DFT results

Q: What does GGA-PBEsol give for NaLi3Be2Te3S in Cm?
A: The unit cell volume is 413.3 Å³, the number of formula units Z is 2 and the volume per atom is 20.66 Å³.

Q: What does DFT-LDA give for TaWRu4Pt2 in C2/m?
A: The unit cell volume is 226.4 Å³ and the number of formula units Z is 2.

Task: estimate the r2SCAN+D3(BJ) result for As$_4$SeO in Pc, no. 7.
Answer: unit-cell volume 243.8 Å³ and number of formula units Z 2

Q: What does r2SCAN+D3 give for demicheleite-(Br) (BiSBr) in Pnma, no. 62?
A: The unit-cell volume (Z = 4) is 329.8 Å³.

Task: estimate the r²SCAN result for chalcopyrite ZnGeN$_2$.
Answer: cell volume (16 atoms) 182.1 Å³

Task: estimate the rev-vdW-DF2 result for Nb$_3$TeSe in Cmcm, no. 63.
Answer: unit cell volume 423.9 Å³ and number of atoms in the cell 20

Task: estimate the optB86b-vdW result for L12 Ni$_3$Fe in Pm$\bar{3}$m, no. 221.
Answer: cell volume V (Z = 1) 43.32 Å³

Task: estimate the r²SCAN result for Nd$_2$MgTiO$_6$ in P2$_1$/c, no. 14.
Answer: unit-cell volume (Z = 2) 238.6 Å³